When Co4PdPt3 (Cm) is calculated with DFT (PBEsol) (remark: another spin order may be lower), the magnetic moment is 9.05 μB per formula unit.

We ran r2SCAN meta-GGA on SrBiFeTiO₆ (#146) (remark: not the ground state) and found that its magnetic moment per formula unit is 5.0 μB.

We ran r²SCAN+rVV10 on NaZn2AlSe4 (R-3m) and found that its total spin moment is 0.00 μB per formula unit.

We ran r²SCAN+rVV10 on La3GeSe2 (Immm) and found that its total magnetic moment is 0.00 μB per formula unit.

When BaCu (#194) is calculated with rev-vdW-DF2, the magnetic moment is 0.00 μB per formula unit.

When HfTa₂Co₂Si₃ (#63) is calculated with DFT (PBE), the total spin moment is 0.00 μB/formula unit.

We ran r2SCAN meta-GGA on MnFeGa (P4/nmm) and found that its total magnetic moment is 5.9 μB per formula unit.

When LaNiZn (#62) is calculated with DFT (PBE), the total magnetic moment is 0.00 μB per formula unit.

When CrFeCuIn (#99) is calculated with DFT (PBE) (remark: not the ground state), the magnetic moment is 5.06 μB per formula unit.

When Ta12MoO33 (C2) is calculated with HSE06 hybrid DFT, the magnetic moment is 0.00 μB/formula unit.

When LuScVMoC₄ (#187) is calculated with DFT (PBEsol), the total spin moment is 0.00 μB per formula unit.

When vacancy-ordered double perovskite Rb₂MoCl₆ is calculated with HSE06 hybrid DFT, the magnetic moment per formula unit is 2.00 μB.

We ran r²SCAN+rVV10 on Ta₂Pd₃Se₈ (#55) and found that its magnetic moment is 0.00 μB per formula unit.

When L10 NiCo (#123) is calculated with WC+SOC, the magnetic moment is 2.28 μB per formula unit.

When SrNpF6 (P21/m) is calculated with r2SCAN meta-GGA, the total magnetic moment per formula unit is 0.00 μB.

We ran r2SCAN meta-GGA on Ti₂RhAu (#123) and found that its magnetic moment per formula unit is 0.00 μB.